Crystal; Symmetry; Theory; Conventional cell volume (Z = 2) [Å³]
CuNbO3; P-1; r²SCAN+U; 135.1